{"formula": "Be2 Ca2 N4 Ti1", "sg": "No. 11", "xc": "DFT-PBE", "unit cell volume (18 atoms) [Å³]": 214.9}
{"formula": "Fe7 Rh1", "sg": "No. 229", "xc": "DFT-r2SCAN", "cell volume V [Å³]": 194.4, "number of atoms in the cell": 16, "volume per atom [Å³]": 12.15}
{"formula": "BGaAl2Sb4", "sg": "Cm", "xc": "DFT-r2SCAN", "unit cell volume [Å³]": 421.3, "number of formula units Z": 2}
{"formula": "36H-SiC", "xc": "Tersoff (force field)", "unit cell volume (72 atoms) [Å³]": 726.1}
{"formula": "L21 MgSnNi₂", "xc": "DFT-PBEsol", "unit cell volume [Å³]": 226.1, "number of formula units Z": 4}
{"formula": "Mg1 Sn1 Sr1", "sg": "No. 62", "xc": "SevenNet-l3i5 (machine-learned potential)", "volume of the conventional unit cell (Z = 4) [Å³]": 361.5, "volume per atom [Å³]": 30.13}
{"formula": "Co1 Ga5 Y1", "sg": "No. 123", "xc": "MACE-MPA-0 (machine-learned potential)", "conventional cell volume (Z = 1) [Å³]": 122.4}
{"formula": "Ir1 O5 V1", "sg": "No. 15", "xc": "r²SCANh", "unit-cell volume [Å³]": 365.1, "number of atoms in the cell": 28, "volume per atom [Å³]": 13.04}
{"formula": "Fe1 Mg1 O2", "sg": "No. 123", "xc": "DFT-PBEsol", "conventional cell volume (4 atoms) [Å³]": 39.29}
{"formula": "Co7 Cu1", "sg": "No. 187", "xc": "SevenNet-l3i5 (machine-learned potential)", "unit cell volume [Å³]": 88.52, "number of atoms in the cell": 8, "volume per atom [Å³]": 11.06}
{"formula": "Al1 S1", "sg": "No. 139", "xc": "DFT-PBEsol", "unit cell volume (Z = 4) [Å³]": 136.6, "volume per atom [Å³]": 17.08}
{"formula": "Ca1 In1 O1 Y2", "sg": "No. 123", "xc": "DFT-r2SCAN", "volume of the conventional unit cell (5 atoms) [Å³]": 109.8}
{"formula": "RuCo3Ni4Ge4", "sg": "P3m1", "xc": "MACE-MPA-0 (machine-learned potential)", "unit cell volume [Å³]": 144.6, "number of formula units Z": 1, "volume per atom [Å³]": 12.05}
{"formula": "In7 N2 P5", "sg": "No. 119", "xc": "DFT-r2SCAN", "volume of the unit cell (28 atoms) [Å³]": 627.8}
{"formula": "Ni1 Rb2 S4 V1", "sg": "No. 70", "xc": "r²SCAN+rVV10", "unit cell volume (Z = 8) [Å³]": 1635, "volume per atom [Å³]": 25.55}
{"formula": "I1 N2 Th2", "sg": "No. 139", "xc": "DFT-r2SCAN", "cell volume (Z = 2) [Å³]": 225.7}